Calculated properties

[r2SCAN meta-GGA] TbPdTl (P-62m): SC gap with 4f magnetism ignored = 0.39 meV, pairing gap spread in the absence of 4f magnetic moments = 57 %, London penetration depth λL without 4f magnetic moments = 72 nm, SC coherence length (4f electrons treated as nonmagnetic) = 110 nm, electronic specific heat coefficient γ including electron-phonon enhancement = 10 mJ/(K² mol of formula units), total density of states at EF (spin up + spin down) = 0.86 per eV per atom